- BaSrTi₂O₆ (BST50) (Pmm2, no. 25): DFT (PBEsol) unit cell volume 123.0 Å³, number of atoms in the cell 10, volume per atom 12.30 Å³
- SnFe₂P (Pmmn, no. 59): DFT (r2SCAN) cell volume V (8 atoms) 119.5 Å³, volume per atom 14.94 Å³
- HfPbBaO₄ (Pnma, no. 62): HSEsol unit cell volume (Z = 4) 443.5 Å³
- B20 cobalt monosilicide: DFT (r2SCAN) unit cell volume 84.19 Å³, number of formula units Z 4, volume per atom 10.52 Å³
- PuIn2 (Fd-3m): DFT (PBEsol) unit-cell volume 588.8 Å³, number of atoms in the cell 24
- SnZnNa₂S₄ (I-42m, no. 121): PET-OMAD-S+D3(BJ) (machine-learned potential) unit cell volume (Z = 2) 378.1 Å³
- ZnAu₆Zr (C2/m, no. 12): DFT (r2SCAN) unit-cell volume 280.0 Å³, number of formula units Z 2
- AcMnOTe2 (C2/m): DFT (r2SCAN) unit cell volume (Z = 4) 489.4 Å³
- CuPaN2 (R-3m): r2SCAN+rVV10 unit cell volume (hexagonal axes, 12 atoms) 189.6 Å³
- ZnCuAgGeTe₄ (I-4, no. 82): r2SCAN+rVV10 unit cell volume 454.7 Å³, number of formula units Z 2, volume per atom 28.42 Å³
- W₂Nb₂S₇Se (P3m1, no. 156): rev-vdW-DF2 volume of the unit cell (12 atoms) 226.9 Å³, volume per atom 18.91 Å³
- WAlO4 (Cm): PET-MAD-S 1.6 (machine-learned potential) unit-cell volume (48 atoms) 486.4 Å³
- CdCu₄Tb (F-43m, no. 216): DFT (r2SCAN) volume of the unit cell (24 atoms) 366.0 Å³
- TiNbBa₂O₆ (P4/mmm, no. 123): DFT (r2SCAN) cell volume 133.1 Å³, number of formula units Z 1, volume per atom 13.31 Å³
- Zr₂MoN₃ (P-3m1, no. 164): DFT (PBEsol) unit cell volume 66.60 Å³, number of formula units Z 1, volume per atom 11.10 Å³
- K₂RbCs₃P₂ (P3m1, no. 156): PET-MAD-S 1.6 (machine-learned potential) cell volume 329.7 Å³, number of formula units Z 1